Computed values

Calculations on a F_O center in C2H10N2O6P2Zn2 in P2_1/c, #14 (site 4e at 0.43 0.73 0.2) with DD-RSH-CAM yield a transition level above valence band (+1/-1) of 6.13 eV and a transition level below conduction band (+1/-1) of 3.71 eV. With r2SCAN with HSE06 band edges, we obtain for a v_In center in In4Bi3S10 in P-1, #2 (site 2i at 0.13 0.88 0.06) (remark: further charges may be stable) a transition level above valence band (+3/+1) of 0.41 eV, a transition level below conduction band (+3/+1) of 1.17 eV, a transition level above valence band (+1/-1) of 0.53 eV and a transition level below conduction band (+1/-1) of 1.05 eV. Calculations on a Si_Ga center in GaMg2AgS4 in I-42m, #121 with hybrid DFT (HSE06) (remark: further charges may be stable) yield a transition level above valence band (+1/-1) of 3.13 eV and a transition level below conduction band (+1/-1) of 0.14 eV. With hybrid DFT (HSE06), we obtain for an Al_Ge center in Rb2GeS3 in C2/m, #12 (remark: further charges may be stable) a transition level above valence band (+1/-1) of 1.00 eV and a transition level below conduction band (+1/-1) of 2.39 eV. With r2SCAN with HSE06 band edges, we obtain for a N_O center in ferroelectric orthorhombic zirconium oxide (site 4a at 0.13 0.43 0.36) (remark: further charges may be stable) a transition level above valence band (+3/+2) of 1.52 eV, a transition level below conduction band (+3/+2) of 3.98 eV, a transition level above valence band (+2/0) of 1.73 eV, a transition level below conduction band (+2/0) of 3.77 eV, a transition level above valence band (0/-1) of 2.21 eV and a transition level below conduction band (0/-1) of 3.29 eV. Calculations on B on Sn's site in Ca2Sn in Pnma with r2SCAN with HSE06 band edges yield a transition level above valence band (0/-1) of 0.12 eV and a transition level below conduction band (0/-1) of 0.27 eV. With DD-RSH-CAM, we obtain for a Li_Mg center in Mg2GeSe4 in Pnma, #62 (site 4c at 0.23 0.25 0.5) a transition level above valence band (+1/-1) of 0.74 eV and a transition level below conduction band (+1/-1) of 2.19 eV. With r2SCAN with HSE06 band edges, we obtain for a Mg_La center in La2SrO4 in Fd-3m, #227 (remark: further charges may be stable) a transition level above valence band (0/-1) of 1.15 eV and a transition level below conduction band (0/-1) of 4.00 eV. With r2SCAN+rVV10 with HSE06 band edges, we obtain for Sb on Se's site in GeAsSe in Pnna a transition level above valence band (+1/0) of 0.55 eV, a transition level below conduction band (+1/0) of 1.71 eV, a transition level above valence band (0/-1) of 1.34 eV and a transition level below conduction band (0/-1) of 0.93 eV. With r2SCAN with HSE06 band edges, we obtain for a v_As center in Al3AgAs2Se2 in P-4m2, #115 (remark: further charges may be stable) a transition level above valence band (+1/-1) of 1.11 eV, a transition level below conduction band (+1/-1) of 0.95 eV, a transition level above valence band (-1/-3) of 2.01 eV and a transition level below conduction band (-1/-3) of 0.06 eV. With hybrid DFT (HSE06), we obtain for a Zn_i center in zinc oxysulphate (Zn3O(SO4)2) in P2_1/m, #11 (remark: further charges may be stable) a transition level above valence band (+2/0) of 3.61 eV and a transition level below conduction band (+2/0) of 2.00 eV. With hybrid DFT (HSE06), we obtain for the N_O-H_i complex in α-quartz silicon dioxide (remark: N_O–H_i(-2) is lower with its parts further apart) a transition level above valence band (0/-2) of 7.44 eV and a transition level below conduction band (0/-2) of 0.34 eV. Calculations on a N_Se center in As2SeS2 in P2_1/c, #14 with hybrid DFT (HSE06) yield a transition level above valence band (+1/0) of 0.34 eV, a transition level below conduction band (+1/0) of 1.45 eV, a transition level above valence band (0/-1) of 0.60 eV and a transition level below conduction band (0/-1) of 1.19 eV. Calculations on a Ge_N center in magnesium germanium nitride (MgGeN2) in I-42d, #122 with hybrid DFT (HSE06) yield a transition level above valence band (+3/+1) of 0.96 eV, a transition level below conduction band (+3/+1) of 3.00 eV, a transition level above valence band (+1/0) of 1.54 eV, a transition level below conduction band (+1/0) of 2.42 eV, a transition level above valence band (0/-1) of 2.74 eV and a transition level below conduction band (0/-1) of 1.22 eV. With r2SCAN+rVV10 with HSE06 band edges, we obtain for a N_S center in tetradymite (Bi2Te2S) in R-3m, #166 a transition level above valence band (0/-1) of 0.00 eV and a transition level below conduction band (0/-1) of 0.78 eV. Calculations on a W_Tm center in WAcTmO6 in P312, #149 with hybrid DFT (HSE06) (remark: 4f levels left out) yield a transition level above valence band (+3/+2) of 2.89 eV, a transition level below conduction band (+3/+2) of 1.79 eV, a transition level above valence band (+2/+1) of 3.25 eV, a transition level below conduction band (+2/+1) of 1.43 eV, a transition level above valence band (+1/0) of 3.73 eV and a transition level below conduction band (+1/0) of 0.94 eV. With r2SCAN with HSE06 band edges, we obtain for a S_Se center in ordered AgBSe0.5S1.5 in C2, #5 (remark: further charges may be stable; Its formation energy is below zero at every Fermi level, so either the crystal takes up this defect in bulk, or a competing phase that would limit it isn't listed) a transition level above valence band (0/-2) of 2.37 eV and a transition level below conduction band (0/-2) of 0.37 eV. Calculations on a H_i center in HgCuAgSiSe4 in I-4, #82 with r2SCAN with HSE06 band edges yield a transition level above valence band (+1/0) of 0.84 eV and a transition level below conduction band (+1/0) of 0.01 eV. Calculations on a N_Se center in Be2ZnSe3 in Cc, #9 (site 4a at 0.13 0.26 0.87) with hybrid DFT (HSE06) yield a transition level above valence band (0/-1) of 0.10 eV and a transition level below conduction band (0/-1) of 3.43 eV. With DD-RSH-CAM, we obtain for a v_N center in La3BO3N2 in Pnma, #62 (site 4c at 0.24 0.25 0.3) (remark: further charges may be stable) a transition level above valence band (+3/+2) of 1.78 eV, a transition level below conduction band (+3/+2) of 0.91 eV, a transition level above valence band (+2/+1) of 1.87 eV and a transition level below conduction band (+2/+1) of 0.82 eV. Calculations on N on Se's site in CuGaTeSe in Cc with DD-RSH-CAM yield a transition level above valence band (0/-1) of 0.04 eV and a transition level below conduction band (0/-1) of 1.72 eV. Calculations on Si on P's site in CoP3 in Im-3 with r2SCAN with HSE06 band edges yield a transition level above valence band (0/-1) of 0.01 eV and a transition level below conduction band (0/-1) of 0.18 eV. Calculations on a Cr_Pb center in PbRb2O3 in Pnma, #62 with hybrid DFT (HSE06) yield a transition level above valence band (+1/0) of 2.56 eV and a transition level below conduction band (+1/0) of 0.18 eV. Calculations on a F_Se center in ordered BaSe0.5S0.5 in R-3m, #166 with hybrid DFT (HSE06) (remark: further charges may be stable) yield a transition level above valence band (+1/0) of 2.87 eV and a transition level below conduction band (+1/0) of 0.04 eV. Calculations on an O_i center in AuAsO4 in C2/c, #15 with hybrid DFT (HSE06) (remark: further charges may be stable) yield a transition level above valence band (+1/0) of 1.00 eV, a transition level below conduction band (+1/0) of 2.72 eV, a transition level above valence band (0/-1) of 3.15 eV and a transition level below conduction band (0/-1) of 0.57 eV. Calculations on the Nb_W-v_W complex in 2H-tungsten disulphide in P6_3/mmc, #194 with hybrid DFT (HSE06) yield a transition level above valence band (-1/-2) of 0.70 eV and a transition level below conduction band (-1/-2) of 0.81 eV. With hybrid DFT (HSE06), we obtain for a Zn_W center in WZn2O4 in C2/c, #15 (remark: further charges may be stable) a transition level above valence band (0/-2) of 1.37 eV and a transition level below conduction band (0/-2) of 0.50 eV. Calculations on P on S's site in r-BS in R-3m with r2SCAN+rVV10 with HSE06 band edges yield a transition level above valence band (0/-1) of 0.91 eV and a transition level below conduction band (0/-1) of 2.04 eV. With PBE0, we obtain for the Li_Be-v_O complex in alpha-beryllia (remark: Li_Be–v_O(-3) is lower with its parts further apart; some electrons of Li_Be–v_O(-4) may be the host's own; Li_Be–v_O(-4) has rearranged away from the named sites; Li_Be–v_O(-4) may not be converged) a transition level above valence band (-3/-4) of 9.64 eV. Calculations on Pr on Ag's site in Rb2AgAs3Se6 in P21/c with hybrid DFT (HSE06) (remark: further charges may be stable; 4f levels left out) yield a transition level above valence band (+2/0) of 0.65 eV and a transition level below conduction band (+2/0) of 1.49 eV. With DFT (r2SCAN), we obtain for Mg on Hf's site next to Ti on Hf's site in HfZrO4 in Pc (an ordered alloy) a transition level above valence band (0/-2) of 0.32 eV, a transition level above valence band (-2/-3) of 3.69 eV and a transition level above valence band (-3/-4) of 4.51 eV. With r2SCAN with HSE06 band edges, we obtain for a Cr_Ge center in calcium metagermanate garnet (site 4a at 0 0.25 0.12) (remark: further charges may be stable) a transition level above valence band (+2/+1) of 1.81 eV, a transition level below conduction band (+2/+1) of 2.76 eV, a transition level above valence band (+1/0) of 2.93 eV and a transition level below conduction band (+1/0) of 1.65 eV.